Simulation summary

compound  space group  case  method  remark  result
Y2Sc5  C2/m  -  DFT (r2SCAN)  -  bulk modulus 48 GPa
Hf5Fe4Zn  P4/mmm, No. 123  -  DFT (r2SCAN)  -  rigidity modulus 70.9 GPa; Young's modulus (Y) 182 GPa; Poisson's ratio σ 0.28; D_calc 12.3 g/cc; hydrostatic bulk modulus 141 GPa; A_U 0.07
SrCaCo(PO4)2  P-1, No. 2  at 600 K  r2SCAN+U  -  cubic anharmonic force as a percentage of the harmonic force at classical thermal displacements 19; four-phonon percentage of the total scattering rate of heat-carrying phonons 19; 100 × κ_C/(κ_P + κ_C) 45
Sn3O4  P21/c  C on O's site, site 4e at 0.23 0.68 0.5  r2SCAN+rVV10 with HSE06 band edges  -  (+4/+2) CTL below the CBM 2.20 eV; (+2/+1) CTL below the CBM 2.20 eV; (-1/-2) CTL above the VBM 2.12 eV; (-1/-2) CTL below the CBM 0.37 eV
V5(PO4)2(P2O7)2  P21/c, No. 14  -  hybrid DFT (HSE06)  -  calculated spin-resolved band gap (one channel) 3.22 eV
La2NHTe  I-4m2, No. 119  at 600 K  DFT (r2SCAN)  -  median phonon group velocity (heat-carrying modes, κ_max direction) 1.5 km/s; median τ of heat-carrying phonons along the κ_max direction 5.1 ps
Bi3AsO7  C2221, No. 20  -  DFT (r2SCAN)  -  energy above the convex hull 121 meV atom⁻¹; cohesion energy 3.94 eV per atom; D_calc 8.82 g/cc; formation energy with SOC -1.112 eV per atom
Y3Ni2Cu3  P-62m, No. 189  -  DFT (r2SCAN)  -  D_calc 6.553 g/cc; average nearest-neighbour interatomic distance 2.659 Å; lattice parameter a 6.599 Å; lattice parameter c 3.862 Å; average distance from the Cu site to its 10 nearest neighbors 2.863 Å
LaNi2GeP  P4/nmm, No. 129  -  DFT (r2SCAN)  -  400–700 nm absorption cross section per volume of a sphere in water in the small-particle limit 17 μm²/μm³; 700–1350 nm absorption cross section per volume of a sphere in water in the small-particle limit 8.9 μm²/μm³
PtNiCu2  I4/mmm, No. 139  -  vdW-DF2  -  E_f -0.07 eV per atom
La9AlGe3S21  R3  -  DFT (r2SCAN)  -  stiffness matrix element C11 102 GPa; stiffness matrix element C12 41.4 GPa; stiffness matrix element C13 48.2 GPa; stiffness matrix element C33 89.2 GPa; stiffness matrix element C44 37.3 GPa; stiffness matrix element C14 0.1 GPa
cubic yttria  -  (Va_Y + Si_Y) complex  hybrid DFT (HSE06)  Si_Y–v_Y(+2) can rearrange into a lower defect; the host may rearrange around Si_Y–v_Y(+2); a lower state of Si_Y–v_Y(+2) may be missing; the host may rearrange around v_Y(+1)  complex binding energy ((Si_Y–Va_Y)^+2 formed from Si_Y^+1 + Va_Y^+1, positive = bound) 1.23 eV
TlLuTe2  R-3m, No. 166  Va_Tl center  hybrid DFT (HSE06)  -  (0/-1) CTL above the VBM 0.00 eV; (0/-1) CTL below the CBM 0.96 eV
rock-salt BaS  Fm-3m  Ba vacancy, in the growth that favours it most  r2SCAN+rVV10 with HSE06 band edges  further charges may be stable  formation energy at the VBM for charge state -2 4.91 eV
Cr3GaN  R-3m  Cd substituting for Ga, 1 in 7  PBEsol+DMFT  -  largest paramagnetic-state d-shell local moment at long times 0.966 Bohr magnetons; max. instantaneous d moment 2.246 Bohr magnetons
Sr3Cr2NbO9  P-3m1, No. 164  -  DFT (r2SCAN)  -  average on-site plus induced spin moment μ_s per Cr 2.42 Bohr magnetons